{"compound": "Ba2V3O8(OH)", "space_group": "No. 11", "method": "r2SCAN+U", "average Ba Bader charge [e]": 1.67, "average V Bader charge [e]": 2.17, "average O Bader charge [e]": -1.16, "average H Bader charge [e]": 0.63}
{"compound": "CsK3H3Br", "space_group": "No. 47", "method": "r2SCAN meta-GGA", "average distance between K and its 6 nearest neighbours [angstrom]": 3.076}
{"compound": "LaCuSnSe2S", "space_group": "Cmcm", "method": "HSE06 hybrid DFT", "theoretical minimum direct band gap [eV]": 1.97, "theoretical SOC-corrected band gap [eV]": 1.78, "theoretical lowest direct energy gap with spin–orbit effects [eV]": 1.94}
{"compound": "K5H(CN2)2", "space_group": "No. 130", "method": "HSE06 hybrid DFT", "theoretical energy gap [eV]": 5.28}
{"compound": "Hf8C4ON3", "space_group": "No. 166", "method": "r2SCAN meta-GGA", "unscreened Drude plasma energy [eV]": 5.41, "minimum unscreened plasma energy over polarizations [eV]": 4.83, "lowest plasmon energy [eV]": 20.38, "plasmonic quality factor −ε_1/ε_2 at 633 nm": 1.3, "solar absorptance α_s (opaque) [%]": 35, "luminous transmittance T_lum for a 10 nm thin film [%]": 62}
{"compound": "PrAuGe", "space_group": "No. 186", "method": "r2SCAN meta-GGA", "D(E_F) [per eV per atom]": 0.28}
{"compound": "BaV2O2F8", "space_group": "P-1", "method": "r2SCAN+rVV10", "elastic shear modulus [GPa]": 22.3, "Young's modulus [GPa]": 55.7, "Poisson's ratio σ": 0.25, "mass per unit volume [g/cm^3]": 4.14, "bulk modulus under hydrostatic loading [GPa]": 36.2, "A^U": 1.1}
{"compound": "V3GeC", "space_group": "No. 63", "method": "r2SCAN meta-GGA", "plasma frequency along the a axis [eV]": 2.3, "plasma frequency along the b axis [eV]": 2.7, "ω_p (E ∥ c) [eV]": 4.0}
{"compound": "NaLiOsBr6", "space_group": "No. 163", "method": "r2SCAN+rVV10 shifted to the HSE06 gap", "refractive index in the long-wavelength limit": 2.26, "clamped-ion dielectric permittivity ε(∞)": 5.13, "real refractive index (589 nm)": 2.04, "double refraction at long wavelengths": 0.111, "birefringence at a wavelength of 589 nm": 0.653, "optical absorption edge at 1 μm⁻¹ (direct transitions only) [eV]": 1.40}
{"compound": "Al2GeO4(OH)2", "space_group": "No. 15", "method": "r2SCAN meta-GGA", "elastic stiffness C46 [GPa]": -11.6}
{"compound": "Sr3InTi2O9", "space_group": "No. 164", "method": "r2SCAN meta-GGA", "number of electrons in occupied 2p states per O atom": 5.0, "occupied O 2p band centre relative to E_F [eV]": -1.92}
{"compound": "C38H22Br2N2O6Zn", "space_group": "P-1", "method": "r2SCAN+rVV10", "conduction-band effective mass [m₀]": 4.60}
{"compound": "Ti2Sn", "space_group": "I4/mmm", "method": "HSE06 hybrid DFT", "remark": "doubtful: it includes the strain energy of another functional's geometry", "formation enthalpy [eV atom⁻¹]": -0.34}
{"compound": "La2AlTe", "space_group": "No. 63", "method": "r2SCAN meta-GGA", "r2SCAN BTE mean free path Λ_50 at 50% thermal conductivity accumulation at room temperature [nm]": 40.9, "four-phonon scattering rate of heat-carrying phonons normalized to their total rate at room temperature (Boltzmann equation, r2SCAN functional) [%]": 14.4}
{"compound": "alpha-Al2O3", "space_group": "R-3c", "system": "C on Al's site next to Ge on Al's site", "method": "r2SCAN meta-GGA", "remark": "C_Al–Ge_Al(-2) has rearranged away from the named sites; the host may rearrange around C_Al–Ge_Al(-2); C_Al–Ge_Al(-3) has rearranged away from the named sites; the host may rearrange around C_Al–Ge_Al(-3)", "trap level E_t − E_v (2-/3-) [eV]": 5.28}
{"compound": "LaMgPtGe2", "space_group": "I-4m2", "method": "r2SCAN meta-GGA", "elastic shear modulus [GPa]": 57.0, "Young's modulus [GPa]": 144, "Poisson's ratio σ": 0.26, "mass per unit volume [g/cm^3]": 8.35, "bulk modulus under hydrostatic loading [GPa]": 99.9, "A^U": 0.09}